DFT (r2SCAN) predicts that Zr3PdPt2Zn2In (space group Amm2) has a hull distance of 0.0 meV per atom, a cohesive energy of 5.05 eV/atom, a density of states at the Fermi level of 0.53 per eV per atom, a bare Sommerfeld coefficient of 11.34 mJ/(mol K²), a mass density of 10.37 g/cm3 and an E_form (SOC) of -0.837 eV/atom.

r2SCAN+rVV10 gives BiCrS2 (space group P21/m, monoclinic) a hull distance of 0.0 meV per atom, a cohesive energy of 3.88 eV/atom, a density of states at the Fermi level of 0.13 per eV per atom, a bare Sommerfeld coefficient of 1.20 mJ/(mol K²), a mass density of 6.27 g/cm3 and an E_form (SOC) of -0.755 eV/atom.

PBEsol+DMFT predicts that La3Ni2N6 (space group I4/mmm, tetragonal) (remark: not the ground state) has a γ of 13.30 mJ/(mol K²).

r2SCAN+rVV10 predicts that AgHg2InS4 (space group I-42m, tetragonal) has a heat capacity Cv at 50 K of 81.6 J/(mol K), a heat capacity Cv at 100 K of 127.2 J/(mol K), a heat capacity Cv at 200 K of 172.0 J/(mol K), a heat capacity Cv at 298 K of 186.4 J/(mol K), a heat capacity Cv at 600 K of 196.0 J/(mol K) and a heat capacity Cv at 1000 K of 198.4 J/(mol K).

DFT (r2SCAN) predicts that Ca8Mg2Rh (space group C2/m) has a hull distance of 56 meV per atom, a cohesive energy of 2.42 eV/atom, a density of states at the Fermi level of 0.85 per eV per atom, a bare Sommerfeld coefficient of 22.1 mJ/(mol K²) and a mass density of 2.10 g/cm3.

PBEsol+DMFT gives RhFe7 (space group Fm-3m) a γ of 189.52 mJ/(mol K²).

DFT (r2SCAN) predicts that Ba4AgGe3 (space group Pmm2, orthorhombic) has a hull distance of 66 meV per atom, a cohesive energy of 3.39 eV/atom, a density of states at the Fermi level of 0.36 per eV per atom, a bare Sommerfeld coefficient of 6.80 mJ/(mol K²) and a mass density of 5.28 g/cm3.

DFT (r2SCAN) gives Ni19Ge12 (space group C2, monoclinic) a heat capacity Cv at 50 K of 192 J/(mol K), a heat capacity Cv at 100 K of 462 J/(mol K), a heat capacity Cv at 200 K of 663 J/(mol K), a heat capacity Cv at 298 K of 719 J/(mol K), a heat capacity Cv at 600 K of 760 J/(mol K) and a heat capacity Cv at 1000 K of 769 J/(mol K).